r2SCAN+rVV10 run on AgOsOCl4 (P-1, triclinic) finished: net spin magnetic moment including spin–orbit interaction = 0.15 μB per formula unit
r2SCAN run on TaNi15Zn4 (P4/mmm, tetragonal) finished: net spin magnetic moment including spin–orbit interaction = 4.88 μB per formula unit
r2SCAN run on Ag2BiTeO6 (R-3, rhombohedral) finished: net spin magnetic moment including spin–orbit interaction = 0.73 μB per formula unit
r2SCAN run on Cs2PaNp3O12 (P-1, triclinic) finished: net spin magnetic moment including spin–orbit interaction = 1.85 μB per formula unit
r2SCAN run on Ca5Pd2Sn (I4/mcm, tetragonal) finished: net spin magnetic moment including spin–orbit interaction = 0.42 μB per formula unit
r2SCAN run on Th2Ni17 (P6_3/mmc, hexagonal) finished: net spin magnetic moment including spin–orbit interaction = 7.25 μB per formula unit
r2SCAN run on Rb2CdPu3O12 (P1, triclinic) finished: net spin magnetic moment including spin–orbit interaction = 1.87 μB per formula unit
r2SCAN run on Sc6CuSb2 (P-62m, hexagonal) finished: net spin magnetic moment including spin–orbit interaction = 5.34 μB per formula unit